DFT results

Within r²SCAN+rVV10, K2TlSbI6 (#146) is found to have a field gradient Vzz (Tl) of 2.52 ×10²¹ V/m², a field gradient's asymmetry (Tl) of 0.00, a field gradient Vzz (Sb) of 0.112 ×10²¹ V/m², a field gradient's asymmetry (Sb) of 0.00, a quadrupole coupling size (Sb) of 1.47 MHz and a highest NQR line (Sb) of 0.441 MHz.
MnNi6Ir (#123) was studied in r2SCAN, where its field gradient Vzz (Mn) equals -1.05 ×10²¹ V/m², its field gradient's asymmetry (Mn) equals 0.00, its quadrupole coupling size (Mn) equals 8.34 MHz and its highest NQR line (Mn) equals 2.50 MHz.
NiGeTe (Pmn21) was studied in r2SCAN, where its field gradient Vzz (Ni) equals -1.12 ×10²¹ V/m², its field gradient's asymmetry (Ni) equals 0.42, its quadrupole coupling size (Ni) equals 4.41 MHz, its highest NQR line (Ni) equals 2.27 MHz, its field gradient Vzz (Ge) equals 10.4 ×10²¹ V/m² and its field gradient's asymmetry (Ge) equals 0.59.
Within r2SCAN, NbV2Ga3 (#65) is found to have a field gradient Vzz (Nb) of 5.18 ×10²¹ V/m², a field gradient's asymmetry (Nb) of 0.00, a quadrupole coupling size (Nb) of 40.1 MHz, a highest NQR line (Nb) of 6.68 MHz, a field gradient Vzz (V) of 3.70 ×10²¹ V/m² and a field gradient's asymmetry (V) of 0.31.
MnIn2SbSe6 (C2/c) was studied in r²SCAN+rVV10, where its field gradient Vzz (Mn) equals -0.08 ×10²¹ V/m², its field gradient's asymmetry (Mn) equals 0.28, its quadrupole coupling size (Mn) equals 0.664 MHz, its highest NQR line (Mn) equals 0.196 MHz, its field gradient Vzz (In) equals 6.33 ×10²¹ V/m² and its field gradient's asymmetry (In) equals 0.28.
La2MgSn (#123) was studied in r2SCAN, where its field gradient Vzz (La) equals 6.91 ×10²¹ V/m², its field gradient's asymmetry (La) equals 0.45, its quadrupole coupling size (La) equals 34.4 MHz, its highest NQR line (La) equals 7.22 MHz, its field gradient Vzz (Mg) equals -1.01 ×10²¹ V/m² and its field gradient's asymmetry (Mg) equals 0.00.
AgBrF5 (#2) was studied in r²SCAN+rVV10, where its field gradient Vzz (Br) equals -158 ×10²¹ V/m², its field gradient's asymmetry (Br) equals 0.02, its quadrupole coupling size (Br) equals 1181 MHz and its highest NQR line (Br) equals 590 MHz.
Y2AgZn4Ga3 (P-4m2) was studied in r2SCAN, where its field gradient Vzz (Y) equals 3.91 ×10²¹ V/m², its field gradient's asymmetry (Y) equals 0.54, its field gradient Vzz (Ag) equals -3.21 ×10²¹ V/m² and its field gradient's asymmetry (Ag) equals 0.00.
MnCoSb (#129) was studied in r2SCAN, where its field gradient Vzz (Mn) equals 0.53 ×10²¹ V/m², its field gradient's asymmetry (Mn) equals 0.00, its quadrupole coupling size (Mn) equals 4.23 MHz, its highest NQR line (Mn) equals 1.27 MHz, its field gradient Vzz (Co) equals -2.66 ×10²¹ V/m² and its field gradient's asymmetry (Co) equals 0.00.
Within r²SCAN+U, La3Mn2Sb3O14 (#166) is found to have a field gradient Vzz (La) of 8.83 ×10²¹ V/m², a field gradient's asymmetry (La) of 0.94, a quadrupole coupling size (La) of 44.0 MHz, a highest NQR line (La) of 8.54 MHz, a field gradient Vzz (Sb) of -15.3 ×10²¹ V/m² and a field gradient's asymmetry (Sb) of 0.01.
La2GeI2 (#164) was studied in r²SCAN+rVV10, where its field gradient Vzz (La) equals -0.008 ×10²¹ V/m², its field gradient's asymmetry (La) equals 0.00, its quadrupole coupling size (La) equals 0.041 MHz, its highest NQR line (La) equals 0.009 MHz, its field gradient Vzz (Ge) equals 0.31 ×10²¹ V/m² and its field gradient's asymmetry (Ge) equals 0.00.
Within r²SCAN+U, AgCoPO4 (#82) is found to have a field gradient Vzz (P) of -0.068 ×10²¹ V/m², a field gradient's asymmetry (P) of 0.00, a field gradient Vzz (O) of 8.60 ×10²¹ V/m², a field gradient's asymmetry (O) of 0.56, a quadrupole coupling size (O) of 5.32 MHz and a highest NQR line (O) of 1.51 MHz.
Within r²SCAN+rVV10, C14H14F3NO2 (#2) is found to have a field gradient Vzz (N) of -8.30 ×10²¹ V/m², a field gradient's asymmetry (N) of 0.17, a quadrupole coupling size (N) of 4.10 MHz and a highest NQR line (N) of 3.25 MHz.
Ca4OCl6 (#186) was studied in r2SCAN, where its field gradient Vzz (O) equals 0.143 ×10²¹ V/m², its field gradient's asymmetry (O) equals 0.00, its quadrupole coupling size (O) equals 0.088 MHz and its highest NQR line (O) equals 0.026 MHz.
Y2Sc4Al3N3 (#15) was studied in r2SCAN, where its field gradient Vzz (Y) equals 2.60 ×10²¹ V/m² and its field gradient's asymmetry (Y) equals 0.08.
ScNi9Zn2 (#123) was studied in r2SCAN, where its field gradient Vzz (Sc) equals 0.09 ×10²¹ V/m², its field gradient's asymmetry (Sc) equals 0.00, its quadrupole coupling size (Sc) equals 0.466 MHz, its highest NQR line (Sc) equals 0.100 MHz, its field gradient Vzz (Zn) equals 0.05 ×10²¹ V/m² and its field gradient's asymmetry (Zn) equals 0.00.